Compound & Space group & System & Theory & Remark & Result \\
\hline
orthorhombic tantalum oxide trifluoride & No. 63 & - & HSE06 & - & volume 17.5 Å³ per atom \\
1T-SSeSn & - & sheet, 2 layers & LDA & - & cleavage energy 0.19 J/m² \\
monoclinic disodium peroxide & No. 12 & - & r2SCAN & - & theoretical band gap 2.69 eV \\
tetragonal Si4TaW & No. 123 & - & RPBE & - & volume 14.4 Å³ per atom \\
In4P3As & P-43m & - & PBEsol & - & volume 26.1 Å³ per atom \\
LaIn3 & Pm-3m & neutral In vacancy, 32-atom cell & r2SCAN & - & density of states within about 0.4 eV of the Fermi level 0.474 states/eV per atom \\
trigonal Br6Li2Zr & No. 162 & - & HSE06 & - & theoretical band gap 3.78 eV \\
orthorhombic AgCa2LiP2 & No. 62 & - & r2SCAN & without LO-TO splitting & highest zone-center phonon 485 cm⁻¹ \\